Computed values

Task: estimate the DFT (r2SCAN) result for Mg6Au (space group Cmcm).
Answer: volume of the unit cell (Z = 4) 586.9 Å³

Q: What does DFT-PBE give for NaCrSe2 (space group Fd-3m)?
A: The volume of the unit cell is 1327 Å³ and the number of formula units Z is 16.

Q: What does DFT-PBE give for digallium pentatelluride (Ga2Te5) (space group I4/m)?
A: The volume of the unit cell (Z = 2) is 466.4 Å³.

Q: What does DFT-PBEsol give for TiFeGe (space group P6_3/mmc)?
A: The volume of the unit cell is 77.81 Å³ and the number of atoms in the cell is 6.

Q: What does PET-OMAD-S (machine-learned potential) give for MnSi (space group Pm-3m)?
A: The volume of the unit cell is 21.20 Å³, the number of formula units Z is 1 and the volume per atom is 10.60 Å³.

Task: estimate the DFT (LDA) result for W3Ta (space group Pm-3n).
Answer: volume of the unit cell (Z = 2) 129.0 Å³

Q: What does DFT (r2SCAN) give for Ba2Pb (space group Pnma)?
A: The volume of the unit cell (Z = 4) is 544.1 Å³.

Task: estimate the PBE+D3(BJ) result for Hf2S2SeTe (space group P3m1).
Answer: volume of the unit cell 143.0 Å³, number of formula units Z 1 and volume per atom 23.83 Å³

Task: estimate the DFT-PBEsol result for Cs6CdTl6Ge6 (space group R-3).
Answer: volume of the unit cell (hexagonal axes) 2176 Å³ and number of atoms in the cell 57

Task: estimate the GFN1-xTB (tight binding) result for boron nitride (BN) (space group P-6m2).
Answer: volume of the unit cell (Z = 2) 37.04 Å³

Task: estimate the DFT-PBE result for Mo6Sb11Te3 (space group Imm2).
Answer: volume of the unit cell 902.0 Å³ and number of atoms in the cell 40

Q: What does r2SCAN+D4 give for germanium telluride (GeTe) (space group Pca2_1)?
A: The volume of the unit cell is 1184 Å³, the number of atoms in the cell is 40 and the volume per atom is 29.61 Å³.